Computed values

r2SCAN+rVV10 run on AgBSe2 (P-1) finished: volume of the unit cell = 199.3 Å³, number of formula units Z = 2, volume per atom = 24.91 Å³
DFT (r2SCAN) run on AgIrPr2 (P21/m, no. 11) finished: volume of the conventional unit cell (8 atoms) = 206.4 Å³
DFT (r2SCAN) run on Pt4Al (I4/m) finished: cell volume (Z = 2) = 150.0 Å³, volume per atom = 15.00 Å³
SCAN run on CuInLa2Si2 (P-6m2, no. 187) finished: cell volume V (6 atoms) = 140.4 Å³
DFT (r2SCAN) run on Re2C (P63/mmc, no. 194) finished: unit-cell volume (Z = 2) = 69.72 Å³
DFT (r2SCAN) run on Sc3InAl2N6 (Cm) finished: volume of the unit cell (24 atoms) = 316.1 Å³
rev-vdW-DF2 run on Mo3WSe2Te6 (P3m1, no. 156) finished: unit-cell volume (12 atoms) = 288.9 Å³
DFT (r2SCAN) run on SiTe2 (I4/mcm, no. 140) finished: volume of the unit cell = 321.3 Å³, number of atoms in the cell = 12